First-principles data

Al2NP (P-4m2, #115) | LAK | cell volume: 59.85 Å³ | number of formula units Z: 1 | volume per atom: 14.96 Å³
Cu3SbTe4 (I-42m, #121) | PET-OMat-S (machine-learned potential) | cell volume: 457.0 Å³ | number of atoms in the cell: 16 | volume per atom: 28.56 Å³
K2PdTe2 (Immm, #71) | r²SCAN | cell volume (10 atoms): 328.1 Å³
Sr2FePtO6 (R-3) | r²SCAN | cell volume (hexagonal axes): 367.1 Å³ | number of atoms in the cell: 30 | volume per atom: 12.24 Å³
Ca2CuNi3Si2 (P3m1, #156) | SevenNet-0 (machine-learned potential) | cell volume (Z = 1): 138.6 Å³
CaNi5Si3 (Cmcm, #63) | r²SCAN | cell volume (Z = 4): 489.2 Å³ | volume per atom: 13.59 Å³
IrZn2 (Cmcm, #63) | r2SCAN+rVV10 | cell volume (12 atoms): 161.6 Å³ | volume per atom: 13.47 Å³
LiMn4N4 (I4/m, #87) | r²SCAN | cell volume (Z = 2): 187.7 Å³